crystal, symmetry, system, theory, remark, result
SbSiSe3, R-3, -, r2SCAN+rVV10, -, energy offset between the first and second valence bands 0.98 eV
BaSr2MgSi2O8, P-3m1, europium-for-strontium substitution, r2SCAN with HSE06 band edges, "Its formation energy is below zero at every Fermi level, so either the crystal takes up this defect in bulk, or a competing phase that would limit it isn't listed", E(+1/0) - E_VBM 2.67 eV; E_CBM - E(+1/0) 3.99 eV
SrAg2SnSeS3, P1, -, r2SCAN+rVV10 and r2SCAN, signs depend on the cell's orientation, piezoelectric matrix element d21 (strain-charge form) -1.8 pC/N; piezoelectric matrix element d22 (strain-charge form) -0.7 pC/N; piezoelectric matrix element d23 (strain-charge form) 1.1 pC/N; piezoelectric matrix element d24 (strain-charge form) 2.4 pC/N; piezoelectric matrix element d25 (strain-charge form) 3.1 pC/N; piezoelectric matrix element d26 (strain-charge form) 5.2 pC/N
film of NiSi2 (110) on InNbO4 (110), -, -, r2SCAN+rVV10, -, shortest nearest-neighbour distance across the interface 1.71 Å; interfacial dipole energy -0.11 eV
La4SiTe2S, P2/m, -, r2SCAN+rVV10, -, incompressibility 65 GPa
PtS2Cl2, C2/m, -, r2SCAN+rVV10, -, computed smallest direct gap 0.96 eV; computed band gap with SOC 0.97 eV
Ca6Mg23, Fm-3m, -, r2SCAN meta-GGA, -, 3d-projected local density of states at the Fermi level per eV per calcium atom 0.89
Cd2OS, Cm, -, r2SCAN + spin-orbit coupling, "The undoped crystal's own electrons and holes change the coefficient by 10 μV/K or more up to 10¹⁸ per cm³ at 600 K and up to 10¹⁹ at 900 K, and the second set's often at heavier doping and lower temperature too. Those values, of which some even have their sign reversed, hang on the gap, and on giving electrons and holes the same relaxation time. r2SCAN usually makes a gap too narrow. HSE06 gives these bands a gap of 1.19 eV", undoped σ/τ along the least conducting axis at 300 K 4.2e-05 ×10¹⁸ per Ω m s; undoped σ/τ along the least conducting axis at 600 K 0.026 ×10¹⁸ per Ω m s; undoped σ/τ along the least conducting axis at 900 K 0.27 ×10¹⁸ per Ω m s